Computed values

r2SCAN predicts that Nd2NCl3 (Pbcn) has an optical dielectric constant of 4.07, an index of refraction (n) of 2.02, a birefringence Δn of 0.113, a reflectance in the transparent region below the gap of 0.114 and an α_e of 17.6 Å³ per formula unit.
r2SCAN and r2SCAN+rVV10 gives SrS₂O₆ (No. 146) an optical dielectric constant of 2.17, an ionic dielectric constant of 1.51, an index of refraction (n) of 1.47, a birefringence Δn of 0.015, a reflectance in the transparent region below the gap of 0.037 and an α_e of 11.0 Å³ per formula unit.
r2SCAN gives AlBa₂F₇ (No. 15) an optical dielectric constant of 2.21, an ionic dielectric constant of 6.67, an index of refraction (n) of 1.49, a birefringence Δn of 0.013, a reflectance in the transparent region below the gap of 0.038 and an α_e of 10.9 Å³ per formula unit.
Experiment gives InCuS2 (I-42d) an electronic permittivity of 6.3 (298 K, from refractive index squared) and a size of the birefringence of 0.0082 (ne < no). Experiment gives InCuS2 (chalcopyrite, I-42d) a refractive index of 2.6. r2SCAN predicts that CuAu-type InCuS₂ has an optical dielectric constant of 9.06, an ionic dielectric constant of 3.07, an index of refraction (n) of 3.01, a birefringence Δn of 0.136, a reflectance in the transparent region below the gap of 0.251 and an α_e of 14.8 Å³ per formula unit.
HSE06 gives SnInF₇ (No. 14) an optical dielectric constant of 2.25, an index of refraction (n) of 1.50, a birefringence Δn of 0.008, a reflectance in the transparent region below the gap of 0.040 and an α_e of 8.42 Å³ per formula unit.
HSE06 gives β-Dy₂B₄O₉ an optical dielectric constant of 3.29, an index of refraction (n) of 1.81, a birefringence Δn of 0.040, a reflectance in the transparent region below the gap of 0.084 and an α_e of 14.2 Å³ per formula unit.
r2SCAN and r2SCAN+rVV10 predicts that HgCd2SeS2 (Cmc21) has an optical dielectric constant of 6.80, an ionic dielectric constant of 5.25, an index of refraction (n) of 2.61, a birefringence Δn of 0.021, a reflectance in the transparent region below the gap of 0.199 and an α_e of 24.8 Å³ per formula unit.
When Ag3AsS3 (R3c) is measured, the electronic permittivity is 6.3 (proustite, along c, 295 K), the refractive index is 2.98 (single crystal, at 633 nm, light polarisation listed as parallel, [001] acoustic wave) and the size of the birefringence is 0.21 (at 10600 nm). r2SCAN gives proustite Ag₃AsS₃ an optical dielectric constant of 7.51, an index of refraction (n) of 2.74, a birefringence Δn of 0.265, a reflectance in the transparent region below the gap of 0.216, an α_e of 24.8 Å³ per formula unit and a wavenumber of the highest-lying longitudinal polar phonon of 361 cm^-1.
r2SCAN and HSE06 gives EuLiPS₄ (No. 142) an optical dielectric constant of 4.14, an ionic dielectric constant of 2.89, an index of refraction (n) of 2.04, a birefringence Δn of 0.023, a reflectance in the transparent region below the gap of 0.116 and an α_e of 19.9 Å³ per formula unit.
HSE06, on the structure from r2SCAN predicts that KO₃ (No. 140) has an optical dielectric constant of 2.24.
HSE06 gives FeZnMg₁₄O₁₆ (No. 47) an optical dielectric constant of 3.17, an index of refraction (n) of 1.78, a birefringence Δn of 0.014, a reflectance in the transparent region below the gap of 0.079 and an α_e of 30.1 Å³ per formula unit.
HSE06 gives SnSb₄O₁₂ (No. 139) an optical dielectric constant of 3.89, an index of refraction (n) of 1.97, a birefringence Δn of 0.083, a reflectance in the transparent region below the gap of 0.107 and an α_e of 25.4 Å³ per formula unit.
HSE06 predicts that alpha-BaV₂P₄O₁₄ has an optical dielectric constant of 2.95, an index of refraction (n) of 1.72, a birefringence Δn of 0.031, a reflectance in the transparent region below the gap of 0.070 and an α_e of 24.9 Å³ per formula unit.
In experiments on NaBr (Fm-3m), the electronic permittivity is 2.59. r2SCAN predicts that rock-salt NaBr (geometry: r2SCAN-rVV10) has an optical dielectric constant of 2.75.
r2SCAN gives Ti₄CaO₉ (No. 85) an optical dielectric constant of 4.12, an ionic dielectric constant of 6.95, an index of refraction (n) of 2.03, a birefringence Δn of 0.034, a reflectance in the transparent region below the gap of 0.116 and an α_e of 20.7 Å³ per formula unit.
r2SCAN and r2SCAN+rVV10 gives Pb₂HF₁₀P (No. 2) an optical dielectric constant of 2.57, an ionic dielectric constant of 10.4, an index of refraction (n) of 1.60, a birefringence Δn of 0.052, a reflectance in the transparent region below the gap of 0.054 and an α_e of 14.6 Å³ per formula unit.